DFT results

When LaBiO$_3$ (space group R-3) is calculated with SevenNet-l3i5 (machine-learned potential), the volume of the conventional unit cell (hexagonal axes, Z = 6) is 528.1 Å³.
When Mg$_4$Pd$_3$Cd (space group R-3m) is calculated with PET-MAD-S 1.6 (machine-learned potential), the unit-cell volume (hexagonal axes) is 400.6 Å³ and the number of formula units Z is 3.
We ran DFT-LDA on Mg5ZnS6 (space group R3) and found that its unit cell volume (hexagonal axes) is 769.3 Å³ and its number of atoms in the cell is 36.
We ran BEEF-vdW on Pb$_5$S$_2$I$_6$ (space group C2/m) and found that its volume of the conventional unit cell (26 atoms) is 1039 Å³ and its volume per atom is 39.98 Å³.
We ran DFT (PBE) on L10 MnGa (space group P4/mmm) and found that its unit cell volume is 26.97 Å³, its number of atoms in the cell is 2 and its volume per atom is 13.49 Å³.
When ZnGa$_3$SnN$_5$ (space group P2$_1$) is calculated with r2SCAN meta-GGA, the unit-cell volume (Z = 4) is 486.4 Å³ and the volume per atom is 12.16 Å³.
When BaAg$_2$Bi$_2$ (space group P4/nmm) is calculated with r2SCAN+rVV10, the cell volume V is 289.2 Å³ and the number of formula units Z is 2.
When Pt$_4$SiGe (space group I4$_1$/amd) is calculated with DFT (PBEsol), the unit cell volume (24 atoms) is 380.3 Å³.
We ran MACE-MPA-0 (machine-learned potential) on In$_2$ScAg$_3$ (space group P4/mmm) (remark: doubtful: it relaxed to a cell whose proportions differ from the given one's by over 8%) and found that its volume of the conventional unit cell (6 atoms) is 124.6 Å³.
When β-SiC is calculated with DFT-LDA, the unit-cell volume (Z = 4) is 82.16 Å³.
We ran DFT-LDA on Hf3ZrTi5 (space group P-62m) and found that its cell volume (Z = 1) is 163.9 Å³.
We ran PET-OMat-S (machine-learned potential) on MnFe5Co6 (space group Cmmm) and found that its cell volume V is 247.1 Å³ and its number of formula units Z is 2.
When Sr$_4$CaCdN$_2$Bi$_2$ (space group P4/mmm) is calculated with DFT-LDA, the unit-cell volume is 245.1 Å³ and the number of atoms in the cell is 10.
We ran r2SCAN+rVV10 on Ca$_3$Mg$_2$As$_2$Te$_2$ (space group R-3m) and found that its unit cell volume (hexagonal axes, 54 atoms) is 1454 Å³ and its volume per atom is 26.92 Å³.
When wurtzite-stannite Cu$_2$CdGeS$_4$ (space group Pmn2$_1$) is calculated with DFT (PBEsol), the conventional cell volume is 309.6 Å³ and the number of formula units Z is 2.
When W$_3$Mo (space group P4$_2$/mmc) is calculated with MACE-MPA-0 (machine-learned potential), the unit-cell volume is 129.5 Å³ and the number of formula units Z is 2.